Simulation summary

orthorhombic Cs2InAs (No. 38); GGA-PBEsol; bulk modulus B 14 GPa
MgGeAs2 (I-42d); r²SCAN; a-axis lattice thermal conductivity at 300 K (r2SCAN, phonon BTE) 15.28 W/(m·K); lattice thermal conductivity along the b axis at 300 K (BTE, r2SCAN) 15.28 W/(m·K); phonon thermal conductivity along the c axis at 300 K from r2SCAN Boltzmann transport calculations 17.16 W/(m·K); phonon MFP at 50% of cumulative κL at 300 K from the Boltzmann transport equation with r2SCAN 171.3 nm; isotopically pure average lattice thermal conductivity at 300 K (r2SCAN, BTE) 16.27 W/(m·K); 4ph scattering rate Γ_4ph normalised by the total rate for heat-carrying modes at 300 K (BTE with r2SCAN force constants) 9.5 %
beta-PbO2 (P42/mnm), +1.5% biaxial strain in the (110) plane; GGA-PBEsol; strain energy per atom 6.853 meV/atom; mean in-plane normal stress in the tension-positive convention 4.975 GPa
rhombohedral LiIrPb2O6 (No. 146), point defect Pt_Li, on 1 of 4 sublattice sites; r2SCAN+SOC; D(E) averaged from about 0.4 eV below to about 0.4 eV above EF 0.380 states/eV per atom
orthorhombic TiSnSb (No. 70), (010) surface plane, 12.1-Å-thick slab; r²SCAN; work function φ 4.06 eV
hexagonal YZrPt4Al2 (No. 187); GGA-PBEsol; bulk modulus B 163 GPa
orthorhombic MgCr2O(PO4)2 (No. 62); HSE; largest absolute integrated magnetization in any Cr atomic sphere 2.47 μB
rhombohedral BaGe(SO4)2 (No. 166); r2SCAN shifted to the HSE06 gap; direct optical absorption onset E_onset at 1 μm⁻¹ 5.42 eV; calculated absorption edge offset above Eg 0.20 eV; direct optical absorption onset E_onset at 10 μm⁻¹ 5.42 eV; direct absorption coefficient at 589 nm 0.00 per μm; ideal solar cell efficiency for a 0.5 μm thick absorber with direct absorption only 0.0 %